DFT results

Within DFT (r2SCAN), the Y-Hf-Rh compound YHf4Rh5 (space group P4/mmm) is found to have an abs. cross section per particle volume (small sphere in water, 400–700 nm) of 19 μm²/μm³ and an abs. cross section per particle volume (small sphere in water, 700–1350 nm) of 7.4 μm²/μm³. Within DFT (r2SCAN), hafnium gold gallium nitride (Hf4AuGaN2) (space group P-6m2) is found to have an abs. cross section per particle volume (small sphere in water, 400–700 nm) of 16 μm²/μm³ and an abs. cross section per particle volume (small sphere in water, 700–1350 nm) of 4.4 μm²/μm³. lanthanum aluminum carbide (LaAl2C2) (space group P-3m1) was studied in DFT (r2SCAN), where its abs. cross section per particle volume (small sphere in water, 400–700 nm) equals 14 μm²/μm³ and its abs. cross section per particle volume (small sphere in water, 700–1350 nm) equals 15 μm²/μm³. Within DFT (r2SCAN), strontium palladium copper silicide (Sr2PdCu4Si3) (space group P-4m2) is found to have an abs. cross section per particle volume (small sphere in water, 400–700 nm) of 27 μm²/μm³ and an abs. cross section per particle volume (small sphere in water, 700–1350 nm) of 6.7 μm²/μm³. hafnium titanium niobium carbide (HfTiNb2C4) (space group P2/m) was studied in DFT (r2SCAN), where its abs. cross section per particle volume (small sphere in water, 400–700 nm) equals 11 μm²/μm³ and its abs. cross section per particle volume (small sphere in water, 700–1350 nm) equals 12 μm²/μm³. Within DFT (r2SCAN), the Ba-Zn compound BaZn5 (space group P6/mmm) is found to have an abs. cross section per particle volume (small sphere in water, 400–700 nm) of 11 μm²/μm³ and an abs. cross section per particle volume (small sphere in water, 700–1350 nm) of 4.5 μm²/μm³. Zr2V3Si4 (space group P21/c) was studied in DFT (r2SCAN), where its abs. cross section per particle volume (small sphere in water, 400–700 nm) equals 14 μm²/μm³ and its abs. cross section per particle volume (small sphere in water, 700–1350 nm) equals 5.4 μm²/μm³. Hf2Pd9Zn (space group P4/mmm) was studied in DFT (r2SCAN), where its abs. cross section per particle volume (small sphere in water, 400–700 nm) equals 8.9 μm²/μm³ and its abs. cross section per particle volume (small sphere in water, 700–1350 nm) equals 3.8 μm²/μm³. Within r2SCAN+rVV10, lithium palladium chloride (Li2PdCl5) (space group Cmcm) is found to have an abs. cross section per particle volume (small sphere in water, 400–700 nm) of 19 μm²/μm³ and an abs. cross section per particle volume (small sphere in water, 700–1350 nm) of 15 μm²/μm³. Within DFT (r2SCAN), zirconium nitride (Zr5N2) (space group C2/c) is found to have an abs. cross section per particle volume (small sphere in water, 400–700 nm) of 17 μm²/μm³ and an abs. cross section per particle volume (small sphere in water, 700–1350 nm) of 5.7 μm²/μm³. yttrium tin telluride (Y3SnTe2) (space group Immm) was studied in r2SCAN+rVV10, where its abs. cross section per particle volume (small sphere in water, 400–700 nm) equals 15 μm²/μm³ and its abs. cross section per particle volume (small sphere in water, 700–1350 nm) equals 9.3 μm²/μm³. Within DFT (r2SCAN), the Sr-Pt-Sn compound SrPtSn (space group Pnma) is found to have an abs. cross section per particle volume (small sphere in water, 400–700 nm) of 22 μm²/μm³ and an abs. cross section per particle volume (small sphere in water, 700–1350 nm) of 7.3 μm²/μm³.